| crystal | symmetry | functional | remark | result |
|---|---|---|---|---|
| AuPS2 | Pm | HSE06+D3 | without LO-TO splitting | highest zone-center phonon frequency 610 cm⁻¹ |
| Na<sub>4</sub>Au<sub>2</sub>BiSb | Amm2 | r2SCAN shifted to the HSE06 gap+SOC | - | calculated onset above band gap 0.13 eV; onset of direct absorption at 10 per μm 0.88 eV; direct absorption at 589 nm 45 per μm; efficiency of an ideal solar cell 0.5 μm thick by direct absorption 11.1 % |
| ScAl<sub>6</sub>BC<sub>6</sub> | R-3m | DFT (r2SCAN) | - | density 3.00 g/cm³; energy above competing phases 6 meV/atom; cohesive energy 5.88 eV/atom |
| Rb<sub>2</sub>CaMgBi<sub>2</sub> | P-4m2 | PET-OMat-S (machine-learned potential) | - | lowest optical phonon at the zone centre (negative if imaginary) 50.58 cm⁻¹ |
| fcc Th(100)/orthorhombic SiS<sub>2</sub>(010) | - | r2SCAN+rVV10 | - | shortest distance across 2.72 Å; interface dipole -0.94 eV |
| Rb<sub>2</sub>Mg<sub>3</sub>O<sub>4</sub> | C2/c | DFT (r2SCAN) | - | formation energy -2.31 eV per atom |
| Na<sub>2</sub>CeUCl<sub>8</sub> | P2/m | r2SCAN+U | - | magnetisation 0.13 T |
| Nb<sub>2</sub>VSb | Ama2 | DFT (r2SCAN) | - | hydrostatic bulk modulus 167 GPa |